DFT results

| crystal | symmetry | method | result |
|---|---|---|---|
| thallium dichromate (Tl2Cr2O7) | P-1 | r²SCAN | elastic constant C11 46.6 GPa; elastic constant C12 17.3 GPa; elastic constant C13 13.0 GPa; elastic constant C22 45.5 GPa; elastic constant C23 16.4 GPa; elastic constant C33 43.2 GPa |
| MgGe2O5 | P-1 | r²SCAN | elastic constant C24 11.9 GPa; elastic constant C25 11.5 GPa; elastic constant C26 -43.6 GPa; elastic constant C34 -11.7 GPa; elastic constant C35 21.1 GPa; elastic constant C36 -14.3 GPa |
| Ag8Sb5As3S16 | P1 | r²SCAN | elastic constant C44 20.8 GPa; elastic constant C55 18.8 GPa; elastic constant C66 16.5 GPa; elastic constant C14 -2.3 GPa; elastic constant C15 0.7 GPa; elastic constant C16 0.1 GPa |
| CrMn2Pt | P4/mmm | r²SCAN | elastic constant C11 194 GPa; elastic constant C12 78.2 GPa; elastic constant C13 106 GPa; elastic constant C33 211 GPa; elastic constant C44 108 GPa; elastic constant C66 118 GPa |